Calculated properties

Calculations on Sb2SeTe2 (C2/m) with rVV10 yield a volume of the unit cell of 322.1 Å³ and a number of formula units Z of 2.
Calculations on Zr8O3 (I4/mmm) with r2SCAN yield a volume of the unit cell of 379.1 Å³ and a number of formula units Z of 2.
With Tersoff (force field), we obtain for 2H-SiGe a volume of the unit cell (4 atoms) of 85.09 Å³.
Calculations on lutetium orthoniobate (P2/c) with PET-OMAD-S (machine-learned potential) yield a volume of the unit cell of 145.6 Å³ and a number of atoms in the cell of 12.
With HSE06, we obtain for Cu2ZnSiSeS3 (Pc) a volume of the unit cell (16 atoms) of 305.6 Å³.
With r²SCAN+D4, we obtain for triiodoborane (P63/mmc) a volume of the unit cell of 428.1 Å³, a number of atoms in the cell of 8 and a volume per atom of 53.51 Å³.
Calculations on Sr2ZnO2I2 (C2/m) with AM05 yield a volume of the unit cell (14 atoms) of 336.8 Å³ and a volume per atom of 24.06 Å³.
Calculations on Pd6InSb (I4/mmm) with PET-OMAD-S (machine-learned potential) yield a volume of the unit cell of 255.6 Å³, a number of atoms in the cell of 16 and a volume per atom of 15.97 Å³.
Calculations on Y2Mn3S6 (C2/m) with r2SCAN yield a volume of the unit cell (Z = 2) of 465.3 Å³.
Calculations on Co22TlC6 (Fm-3m) with PBE yield a volume of the unit cell (116 atoms) of 1134 Å³ and a volume per atom of 9.780 Å³.
Calculations on BaAu2AgZn2 (P-3m1) with WC yield a volume of the unit cell of 129.3 Å³, a number of formula units Z of 1 and a volume per atom of 21.54 Å³.
Calculations on ZrIr5P (P4/mmm) with PBEsol yield a volume of the unit cell (Z = 1) of 103.7 Å³.
With PBEsol, we obtain for CuPt-type InGaAs2 a volume of the unit cell (hexagonal axes) of 305.4 Å³ and a number of formula units Z of 3.
Calculations on ZrTi3O8 (C2/m) with GFN1-xTB (tight binding) yield a volume of the unit cell of 234.5 Å³ and a number of formula units Z of 2.
Calculations on Mg2HgTe3 (P3m1) with r²SCAN+rVV10 yield a volume of the unit cell of 203.1 Å³ and a number of formula units Z of 1.
With PET-MAD-S 1.6 (machine-learned potential), we obtain for Tl3AsSe3 (R3m) a volume of the unit cell (hexagonal axes) of 640.0 Å³ and a number of atoms in the cell of 21.
With PBEsol, we obtain for Si2CGe (R3m) a volume of the unit cell (hexagonal axes, 12 atoms) of 188.4 Å³.
With r2SCAN, we obtain for rubidium metatitanate (P21/m) a volume of the unit cell (Z = 2) of 217.4 Å³ and a volume per atom of 18.12 Å³.
With SevenNet-0 (machine-learned potential), we obtain for Zn2PBr (I-42d) a volume of the unit cell of 398.7 Å³, a number of formula units Z of 4 and a volume per atom of 24.92 Å³.
With LDA, we obtain for hexagonal boron nitride a volume of the unit cell of 35.02 Å³, a number of formula units Z of 2 and a volume per atom of 8.755 Å³.
With CHGNet 0.3.0 (machine-learned potential), we obtain for YCuCoP2 (I-4m2) a volume of the unit cell of 145.2 Å³ and a number of formula units Z of 2.
With SevenNet-0+D3(BJ) (machine-learned potential), we obtain for yttrium monoaluminate (Imma) a volume of the unit cell (20 atoms) of 204.3 Å³.
Calculations on Cs2NaTa3O9 (P-3m1) with MACE-MPA-0 (machine-learned potential) yield a volume of the unit cell (15 atoms) of 206.0 Å³.
With GFN1-xTB (tight binding), we obtain for Nb2PdS4 (P-1) a volume of the unit cell of 117.1 Å³ and a number of atoms in the cell of 7.
With HSE06, we obtain for Ru3PtNiAl5 (P4mm) a volume of the unit cell of 130.9 Å³, a number of formula units Z of 1 and a volume per atom of 13.09 Å³.
Calculations on L12 VRh3 with PBEsol yield a volume of the unit cell of 52.95 Å³ and a number of atoms in the cell of 4.
With LDA, we obtain for cubic indium monophosphide (F-43m) a volume of the unit cell (Z = 4) of 199.3 Å³ and a volume per atom of 24.91 Å³.
Calculations on Na2InPb (Pmmm) with r²SCAN+rVV10 yield a volume of the unit cell (Z = 1) of 105.7 Å³ and a volume per atom of 26.43 Å³.
With Stillinger-Weber (force field), we obtain for Hg5SeTe4 (Imm2) a volume of the unit cell (20 atoms) of 650.4 Å³.
Calculations on Ba2ZrRuO6 (Fm-3m) with SevenNet-0 (machine-learned potential) yield a volume of the unit cell of 572.8 Å³ and a number of atoms in the cell of 40.
With r2SCAN, we obtain for MoMnCo2 (Fm-3m) a volume of the unit cell of 202.7 Å³ and a number of atoms in the cell of 16.
Calculations on YPt2Pd (P4/mmm) with AM05 yield a volume of the unit cell of 66.72 Å³, a number of atoms in the cell of 4 and a volume per atom of 16.68 Å³.